Simulation summary

formula, symmetry, case, theory, remark, result
ordered Na0.5Li0.5MgI3, Cm, -, r2SCAN0, -, theoretical band-gap energy 5.35 eV
Zr4Rh3Ge, Pm, -, r²SCAN, -, bulk modulus B0 153 GPa
ordered Cu2Hg0.6Zn0.4SnS4(001) slab, C2, "S termination above Cu, S, Sn, S, Cu, S, Hg, S, Cu and S, from the bulk band edges", HSE, -, surface electron affinity (EA) 5.77 eV
BaCa2MnSe4, Cmcm, -, r2SCAN+rVV10, -, spacing between the uppermost valence band and the next one of like spin 0.07 eV
HfTeS, C2/m, -, r2SCAN+rVV10, -, plasma frequency 1.19 eV; Fermi velocity vF (rms) 3.98 ×10⁵ m/s; figure of merit ρ0λ 156 ×10⁻¹⁶ Ω m²; smallest principal plasma frequency 0.34 eV; maximum plasma frequency 1.71 eV; ρλ product along the best axis 86.9 ×10⁻¹⁶ Ω m²
Pr3Ni6Si2, Im-3m, -, r²SCAN, -, number of interstitial electrons per formula unit 0.11
amorphous Hf75Ti25 oxide, -, -, r²SCAN, a learned potential made the glass, static dielectric constant 20.583
Zr2VMo2, R-3m, -, HISS, -, DOS within ~0.2 eV of EF 0.758 states/eV per atom
monoclinic scandium oxyfluoride, -, n-type carriers, r2SCAN + SOC, -, largest ratio of power factor to scattering time at 300 K 16 ×10¹⁰ W/(m K² s); largest ratio of power factor to scattering time at 600 K 29 ×10¹⁰ W/(m K² s); largest ratio of power factor to scattering time at 900 K 32 ×10¹⁰ W/(m K² s)
Mn2Co3Al, Cmmm, -, r2SCAN+DMFT at 600 K with a fixed double counting, -, "spectral weight on magnetic ions normalised to the total at the poorer edge of the DMFT energy gap, assigned 0 if there is no gap or a broad band sets it 0.00 %"
ScCu2Zn5, Immm, -, r²SCAN, "metallic, and in good metals electrons carry most of the heat", Pugh's ductility index (B/G) 2.58; longitudinal speed of sound 4.47 km/s; shear sound velocity 2.26 km/s; average sound velocity 2.53 km/s; TD 309 K; minimal lattice thermal conductivity (k_min) 0.84 W/m·K
Au3Cu2, C2/m, -, optB88-vdW, doubtful: it includes the strain energy of another functional's geometry, enthalpy of formation -0.03 eV/atom
Ir2InPb, P4/mmm, -, r²SCAN, -, lowest optical phonon frequency at Γ (imaginary shown as negative) 58.89 cm^-1
CaScCu2Pb2, P-3m1, "+1.5% biaxial strain in the (0001) plane, other dimensions held", r²SCAN, -, average nearest-neighbour interatomic distance 2.841 Å; shortest Ca nearest-neighbour distance 3.332 Å; longest Ca–neighbour distance in the first coordination sphere 3.797 Å
KMnBr3, Pnma, -, r2SCAN+U+rVV10, -, highest lattice vibrational frequency 229 cm^-1; maximum ωLO(Γ) 229 cm^-1; mean phonon frequency 109 cm^-1; Debye temperature θD from the average phonon frequency 209 K; largest phonon band gap 0 cm^-1; zero-point vibrational energy (ZPVE) 20.3 meV atom⁻¹
NiGeF6, P-31c, -, r2SCAN+U, -, elastic stiffness constant C11 101 GPa; elastic stiffness constant C12 25.1 GPa; elastic stiffness constant C13 41.1 GPa; elastic stiffness constant C33 140 GPa; elastic stiffness constant C44 58.7 GPa; elastic stiffness constant C15 -12.3 GPa